First-principles data

[HSEsol] Mg7HgGa16Te16Se16 (C2): magnetic moment = 0.00 μB per formula unit
[GGA-PBE] cubic Laves phase NdIr2 (remark: 4f moments left out): net magnetic moment = 0.00 μB per formula unit
[LDA] Sc6MnZnN2 (R32) (remark: another spin order may be lower): total magnetic moment per formula unit = 3.56 Bohr magnetons
[r²SCAN] orthorhombic Pt2Ge3 (Pnma, no. 62): net magnetic moment = 0.00 μB per formula unit
[HSE06] triclinic MgMo2S4 (P-1, no. 2): total moment μ_tot = 0.00 μB per formula unit
[r²SCAN] monoclinic Cu2Si4O9 (C2, no. 5): total spin moment = 0.00 μB per formula unit
[GGA-PBEsol] orthorhombic Co3Pt2Cu3Al8 (Pmm2, no. 25) (remark: another spin order may be lower): magnetic moment = 1.07 μB/formula unit
[LDA] Ni2TiSn (Fm-3m): net moment per formula unit = 0.00 μB
[r²SCAN] hexagonal CdZnCr3O8 (P63mc, no. 186) (remark: another spin order may be lower): total spin moment per formula unit = 5.99 μB
[r²SCAN] monoclinic Lu2AgO3(OH) (P21/m, no. 11): net moment = 0.00 μB/formula unit
[r²SCAN] ζ-Ti4N3: magnetic moment per formula unit = 0.00 μB
[r²SCAN] hexagonal SrAl2As2 (P63/mmc, no. 194): total magnetic moment per formula unit = 0.00 μB